DFT results

Task: estimate the r2SCAN result for HfAl4C4 (R3m, #160).
Answer: rigidity modulus 82 GPa and E-modulus 215 GPa